Computed values

r2SCAN meta-GGA run on BaO7Pr2Sc2 (P42/mnm), T = 600 K finished: force from third-order IFCs as % of that from second-order IFCs at classical thermal displacements = 20, % of heat-carrying phonon scattering from 4ph processes = 9, percentage of lattice thermal conductivity from wave-like tunnelling = 35
r2SCAN meta-GGA run on MgMnO6Sc2 (R-3), (11-20)-oriented surface, 10.5 Å slab finished: surface ionization energy = 5.97 eV